[r²SCAN] Ca8IrSn2 (C2/m): average imaginary part of the interband relative permittivity (800–2500 nm) = 19